Calculated properties

compound  symmetry  method  unit cell volume (8 atoms) [Å³]  volume per atom [Å³]
Ga3 Nb2 Zn3  Pmmm  r2SCAN  121.0  15.12